DFT results

Boltzmann equation in the hybrid HSE06 run on MgTiV(PO4)3 [R3c], temperature: 300 (remark: without scattering by spins) finished: mean phonon thermal conductivity at room temperature from Boltzmann transport with the HSE06 hybrid functional = 3.54 W m⁻¹ K⁻¹, HSE06-BTE phonon thermal conductivity at room temperature, minimised over all directions = 3.19 W m⁻¹ K⁻¹, κ_L anisotropy (max/min) at room temperature from the HSE06 phonon BTE = 1.17
Boltzmann equation in the hybrid HSE06 run on Ba2GdCu3O6 [P4/mmm], temperature: 300 (remark: without scattering by spins) finished: mean phonon thermal conductivity at room temperature from Boltzmann transport with the HSE06 hybrid functional = 3.74 W m⁻¹ K⁻¹, HSE06-BTE phonon thermal conductivity at room temperature, minimised over all directions = 1.91 W m⁻¹ K⁻¹, κ_L anisotropy (max/min) at room temperature from the HSE06 phonon BTE = 2.44